Task: estimate the r2SCAN meta-GGA result for the (40-1) surface of Sc2Hf3N4 [C2/m].
Answer: surface energy 1.64 J/m²

Q: What does r2SCAN meta-GGA give for the (101) face of Ta₄Zn₃O₁₃ [P1̄]?
A: The surface energy is 1.03 J/m².

Task: estimate the r2SCAN meta-GGA result for the (010) face of Ti₅ZrC₆ [C2/m] (13.9 Å film).
Answer: surface energy 3.81 J/m²

Q: What does r2SCAN meta-GGA give for the (001) face of CoFeMg [Imma]?
A: The surface energy is 1.82 J/m².

Q: What does HSE06 hybrid DFT give for the (010) surface of Ge3Te4 [C2/m] (9.9 Å film) (remark: doubtful: it includes the strain energy of another functional's geometry)?
A: The surface energy is 0.12 J/m².

Task: estimate the r2SCAN meta-GGA result for the (001) face of tungsten diboride [Pmmn].
Answer: surface energy 3.18 J/m²

Q: What does r²SCAN+rVV10 give for the (310) face of Ga₅Ti₂Zr [P4/mbm]?
A: The surface energy is 1.87 J/m².

Task: estimate the r2SCAN meta-GGA result for the (001) surface of Na2ZnSnO4 [I-42m].
Answer: surface energy 0.98 J/m²

Q: What does DFT (PBEsol) give for the (105) face of FeSc [I4/mcm]?
A: The surface energy is 1.62 J/m².

Q: What does r2SCAN meta-GGA give for the (011) surface of Y8AuIn7O24 [P-1]?
A: The surface energy is 1.22 J/m².

Task: estimate the r²SCAN+D4 result for the (0001) face of 1T-zirconium(IV) selenide.
Answer: surface energy 0.12 J/m²

Q: What does r2SCAN meta-GGA give for the (010) face of BeY₆Se₅ [C2/m]?
A: The surface energy is 0.88 J/m².

Task: estimate the r²SCAN+D4 result for the (102) face of antimony selenide bromide [Pnma].
Answer: surface energy 0.22 J/m²

Q: What does r2SCAN meta-GGA give for the (100) face of Sc₈Ag₇Ba₁₆LiO₃₂ [I4/mmm]?
A: The surface energy is 1.11 J/m².

Q: What does r2SCAN meta-GGA give for the (105) face of Pb₂Pd₂K [I4/mmm] (remark: perhaps lowered by a distortion)?
A: The surface energy is 0.40 J/m².

Task: estimate the r²SCAN+U result for the (001) surface of Li2NiO3 [C2/m] (no spin).
Answer: surface energy 1.27 J/m²

Q: What does r²SCAN+rVV10 give for the (110) surface of AgC6F5 [Cmcm] (ending in F over F, C, CF and C)?
A: The surface energy is 0.17 J/m².

Task: estimate the r2SCAN meta-GGA result for the (001) surface of Ti2Si [I4/mcm].
Answer: surface energy 2.41 J/m²

Q: What does r2SCAN meta-GGA give for the (10-13) surface of ScHf2N3 [P-3m1]?
A: The surface energy is 1.96 J/m².

Task: estimate the r2SCAN meta-GGA result for the (123) face of distorted inverse spinel lithium copper vanadate (terminated by O over half a layer of Li, V, 2 O, O, O, LiCu₂ and O).
Answer: surface energy 0.86 J/m²

Task: estimate the r2SCAN meta-GGA result for the (102) surface of Mg2SeS [I-42d].
Answer: surface energy 0.60 J/m²

Task: estimate the r2SCAN meta-GGA result for the (130) face of CdSr₂As₂ [Cmc2₁].
Answer: surface energy 0.66 J/m²

Task: estimate the r2SCAN meta-GGA result for the (103) face of Rh₂ErSi₂ [I4/mmm] (terminated by Rh over Si).
Answer: surface energy 1.77 J/m²

Q: What does HSE06 hybrid DFT give for the (11-20) surface of Y2AsSb [P63/mmc] (4.2 Å film) (remark: doubtful: it includes the strain energy of another functional's geometry)?
A: The surface energy is 0.89 J/m².